Crystal  Space group  Method  Volume of the conventional unit cell [Å³]  Number of atoms in the cell  Volume per atom [Å³]
Cu2 O2 Se2 Sr2 Zn1  I4/mmm, no. 139  DFT-r2SCAN  302.5  18  16.81